DFT results

r2SCAN meta-GGA gives the 193Ir Mössbauer spectrum of AlIrTi₂ in #216 a δIS (Ir, rel. to Ir metal) of 0.73 mm/s and a nuclear quadrupole splitting of Ir of 0.00 mm/s.
HSE06 hybrid DFT gives Ca3Ru2O7 in P2/c a calculated minimum direct band gap of 0.42 eV.
r2SCAN meta-GGA predicts that Zn₆PtRh in #69 has a density of states at the Fermi level with spin-orbit coupling of 0.32 per eV per atom and an E_coh with spin-orbit coupling of 2.71 eV/atom.
PET-OMat-S+D3(BJ) (machine-learned potential) gives tellurantimony (antimony tritelluride) (applied [112̄0]–[11̄00] shear of +3.6%) a total energy per atom referenced to zero strain of 2.748 meV/atom and a shearing stress of 0.752 GPa.
r2SCAN meta-GGA gives GaAl2As2P in Cm a frequency of the lowest Γ-point optical mode (negative values denote imaginary frequencies) of 93.88 cm⁻¹, a κl,avg (300 K) of 35.50 W m-1 K-1 and an average lattice thermal conductivity of the isotopically pure crystal at room temperature of 36.04 W m-1 K-1.
r²SCAN with HSE06 band edges gives Hᵢ in palmierite (lead potassium sulfate) (in the growth regime where the defect forms most readily) a formation energy with the Fermi level at midgap of 1.38 eV.
a dielectric-dependent hybrid+SOC gives a La₀.₅Y₀.₅Al₀.₅In₀.₅O₃/LaAlO₃ heterostructure, strained to NdGaO₃ (001) (remark: this method failed a lab check: barrier for electrons) a barrier height for electrons going from La₀.₅Y₀.₅Al₀.₅In₀.₅O₃ to LaAlO₃ of -0.740 eV.
r2SCAN meta-GGA predicts that the (101̄0) facet of Nb₃TaLi₄O₁₂ in #146 (top layer 4 O, then Li₄TaNb₃O₄) has an average surface formation energy of 1.24 J m⁻², a position of filled surface states above the valence band edge of 0.42 eV, an empty surface state depth below EC of 0.17 eV and an average tensile surface stress (τ11 + τ22)/2 of 0.1 N/m.
r²SCAN+U predicts that IrScFeO₆ in #163 (at a temperature of 600 K) has a 50% quantile of the κL-weighted phonon frequency distribution for a 100 nm grain size of 73 cm⁻¹ and a 90% quantile of the κL-weighted phonon frequency distribution for a 100 nm grain size of 296 cm⁻¹.
HSE06 hybrid DFT gives ScYLaSrO₅Cl in #54 a calculated band gap of 5.6 eV.
r2SCAN meta-GGA predicts that BaBi₆O₂₀P₄ in #2 has an average on-site force constant of Ba of 131 N/m, an average on-site force constant of Bi of 185 N/m, an average on-site force constant of P of 958 N/m and an average on-site force constant of O of 275 N/m.
r²SCAN+U predicts that MnBaO₂ in #62 has an average partial charge on barium by Bader partitioning of 1.53 e, an average partial charge on manganese by Bader partitioning of 1.31 e and an average partial charge on oxygen by Bader partitioning of -1.42 e.
r²SCAN+U gives Cr₂MnPbO₈ in #12 an electron occupation of the 6s subshell per lead atom of 1.9, a centroid of the occupied Pb 6s PDOS (E_VBM = 0) of -5.99 eV, an electron occupation of the 6p subshell per lead atom of 0.7, a centroid of the occupied Pb 6p PDOS (E_VBM = 0) of -4.33 eV, an electron occupation of the 3d subshell per manganese atom of 5.1 and a centroid of the occupied Mn 3d PDOS (E_VBM = 0) of -2.34 eV.
HSE06 hybrid DFT predicts that the (010) facet of Hg₂MgTe₃ in #36 (top layer Hg2MgTe3, then Hg2MgTe3, from the bulk band edges) has a surface EA of 4.5 eV.
r2SCAN meta-GGA gives Rh₃MnAs₄ in #6 a formation energy per atom of -0.5 eV/atom.
r2SCAN meta-GGA predicts that potassium copper phosphate (KCuPO₄) in #61 has a net spin moment of 0.0 μB/atom.
DFT (PBEsol) gives Zn₂Ti₃N in #213 a net spin moment of 0.0 μB/atom.
r²SCAN+U gives NiLiAsO₄ in #62 a splitting between the top valence band and the next same-spin band of 0.00 eV.
r2SCAN meta-GGA predicts that silver(II) pyrosulfate (AgS₂O₇) in #2 has an upper limit of the phonon spectrum of 1340 cm⁻¹, an average phonon frequency of 492 cm⁻¹, a Debye temperature ΘD based on the mean phonon frequency ⟨ω⟩ of 945 K, a largest gap in the vibrational density of states (VDOS) of 233 cm⁻¹, a zero-point energy of 91.6 meV/atom and a cv at 298 K of 0.573 kJ/(kg K).
r²SCAN+rVV10 gives lanthanum zirconium titanium oxide glass (La₀.₄Zr₀.₃₁Ti₀.₂₉O₁.₈) (remark: a learned potential made the glass) a harmonic lattice specific heat CV at 500 K of 0.500 kJ/(kg K) and a harmonic lattice specific heat CV at 600 K of 0.514 kJ/(kg K).
Experimentally, PuBi (Fm-3m) has a formation enthalpy of -117 kJ/mol (298 K). MS1 gives rock-salt plutonium bismuthide a formation energy per atom of -0.4 eV/atom.
HSE06+SOC gives holes in CaBaO₂ in #62 a Seebeck coefficient (1e+18 cm⁻³ doping, 300 K) of 584 μV/K, a Seebeck coefficient (1e+19 cm⁻³ doping, 300 K) of 387 μV/K, a Seebeck coefficient (1e+20 cm⁻³ doping, 300 K) of 202 μV/K and a Seebeck coefficient (1e+21 cm⁻³ doping, 300 K) of 69 μV/K.
r2SCAN meta-GGA gives KNa2N9 in C2/m an ε∞ (isotropic average) of 2.265 and a direction-averaged n(0) of 1.505.
r2SCAN meta-GGA predicts that Ag4MnGe2S7 in Cc has an upper limit of the phonon spectrum of 424 cm⁻¹, a highest zone-centre LO frequency of 422 cm⁻¹, an average phonon frequency of 183 cm⁻¹, a Debye temperature ΘD based on the mean phonon frequency ⟨ω⟩ of 352 K, a largest gap in the vibrational density of states (VDOS) of 19 cm⁻¹ and a zero-point energy of 34.1 meV/atom.